Li2SiN2 [I-42d]
functional: r2SCAN+rVV10
energy of formation: -1.16 eV per atom

hexagonal elpasolite Cs₂NaGaF₆
functional: r2SCAN+rVV10
net moment: 0.00 μB per atom